Simulation summary

crystal & symmetry & method & remark & result \\
\hline
ZnSnO$_2$ & P4mm, #99 & rVV10 & - & volume of the unit cell (4 atoms) 69.54 Å³ \\
Ba$_2$Pt$_3$Zn$_{14}$ & R$\bar{3}$m, #166 & DFT-r2SCAN & - & unit-cell volume (hexagonal axes) 999.2 Å³; number of formula units Z 3 \\
BaSnS$_2$ & P2$_1$/c, #14 & r2SCAN+rVV10 & - & volume of the unit cell (Z = 4) 460.8 Å³; volume per atom 28.80 Å³ \\
TaNi2Si2 & Fmmm & SG4 & - & volume of the conventional unit cell (Z = 4) 251.9 Å³ \\
AcAsS & Pnma, #62 & r2SCAN+D4 & - & unit cell volume 310.4 Å³; number of atoms in the cell 12 \\
RbLiNd$_2$S$_4$ & Cmcm, #63 & r2SCAN+rVV10 & - & unit cell volume 822.1 Å³; number of formula units Z 4 \\
Zr$_9$Ga$_2$C$_6$ & P2/m, #10 & DFT-r2SCAN & - & cell volume V 534.5 Å³; number of formula units Z 2 \\
SnGeO4 & I41md & DFT-PBE & - & conventional cell volume (24 atoms) 269.3 Å³; volume per atom 11.22 Å³ \\
Ti$_5$Nb & P$\bar{6}$2m, #189 & r2SCAN+rVV10 & - & conventional cell volume 104.2 Å³; number of formula units Z 1 \\
BiNbSb2Te6 & P1 & r2SCAN+rVV10 & - & volume of the unit cell 5174 Å³; number of atoms in the cell 160 \\
Ta$_2$S$_4$I & P3m1, #156 & r2SCAN+rVV10 & - & volume of the unit cell (7 atoms) 153.7 Å³; volume per atom 21.96 Å³ \\
VTaCN & P-6m2 & DFT-r2SCAN & - & cell volume 46.21 Å³; number of atoms in the cell 4 \\
Li$_4$FeO$_4$ & P$\bar{1}$, #2 & r2SCAN+U & - & volume of the unit cell 175.7 Å³; number of formula units Z 2 \\
Bi$_3$AsSe$_2$ & C2/c, #15 & r2SCAN+rVV10 & - & unit-cell volume (Z = 4) 657.1 Å³; volume per atom 27.38 Å³ \\
Y$_2$O$_3$ (yttrium(III) oxide) & C2/m, #12 & DFT-HSE06 & - & cell volume V 134.5 Å³; number of atoms in the cell 10 \\
Pd$_2$Co$_5$NiGe$_4$ & Fmm2, #42 & SevenNet-0 (machine-learned potential) & - & unit cell volume 628.6 Å³; number of formula units Z 4 \\
Pd2CuAg & P4/mmm & r2SCAN+rVV10 & - & volume of the conventional unit cell 57.60 Å³; number of formula units Z 1 \\
LaO2 & C2/m & DFT-PBEsol & - & unit cell volume 181.1 Å³; number of atoms in the cell 12; volume per atom 15.09 Å³ \\
Al$_4$AsP$_3$ & P$\bar{4}$3m, #215 & GFN1-xTB (tight binding) & - & volume of the conventional unit cell 171.4 Å³; number of formula units Z 1 \\
Tl2BaHgF6 & R-3 & DFT-PBEsol & - & volume of the conventional unit cell (hexagonal axes, 30 atoms) 615.0 Å³; volume per atom 20.50 Å³ \\
Mg2Pb & Fm-3m & DFT (LDA) & - & cell volume V (12 atoms) 305.3 Å³ \\
MgCrAs & P4/nmm, #129 & r2SCAN+rVV10 & - & volume of the unit cell (6 atoms) 104.6 Å³; volume per atom 17.43 Å³ \\
HfZrO$_4$ (HZO) & Pmmn, #59 & DFT-PBE & - & conventional cell volume 137.3 Å³; number of atoms in the cell 12 \\
H2P2ZrO6 & P-3 & SevenNet-0+D3(BJ) (machine-learned potential) & - & conventional cell volume (11 atoms) 140.7 Å³ \\
Nb$_2$Ga & P$\bar{6}$2m, #189 & r2SCAN-L & - & conventional cell volume 155.9 Å³; number of formula units Z 3 \\
Mg$_2$SnF$_6$ & P$\bar{3}$1m, #162 & r2SCAN+rVV10 & - & conventional cell volume (9 atoms) 120.0 Å³ \\
BeRuSi & Fmm2, #42 & DFT-PBEsol & doubtful: it relaxed to a cell whose proportions differ from the given one's by over 8% & unit cell volume (Z = 4) 132.4 Å³ \\
Ga$_6$NP$_3$As$_2$ & Pm, #6 & DFT-r2SCAN & - & unit-cell volume 232.1 Å³; number of formula units Z 1; volume per atom 19.34 Å³ \\
Bi3SbTe6 & R-3m & HSE06+D3 & - & unit-cell volume (hexagonal axes) 1905 Å³; number of formula units Z 6 \\
CsRb$_2$NpF$_6$ & C2/m, #12 & DFT-r2SCAN & - & unit-cell volume 480.2 Å³; number of formula units Z 2 \\
SrZn5 & P6/mmm & DFT-HSE06 & - & cell volume V 114.6 Å³; number of formula units Z 1 \\
IrSn2 & P42/mnm & HSE12 & - & volume of the unit cell (Z = 2) 146.1 Å³ \\